Calculated properties

Zn₅In₂Te₈ [C2], temperature: 900, bands: hse06, carriers: electrons, doping: 19 | strained cells' levels (r²SCAN, without spin-orbit coupling) | deformation potential constant E1 for electrons: 4.5 eV
SbSiTe3 [R-3] | strained cells' levels (r²SCAN, without spin-orbit coupling) | deformation potential constant E1 for electrons: 4.6 eV
AgCuCdSiTe₄ [I4̄] | strained cells' levels (r²SCAN, without spin-orbit coupling) | deformation potential constant E1 for electrons: 5.3 eV
Cd₂SnGeO₆ [R3], temperature: 300, bands: hse06, carriers: electrons, doping: 19 | strained cells' levels (r²SCAN, without spin-orbit coupling) | deformation potential constant E1 for electrons: 6.8 eV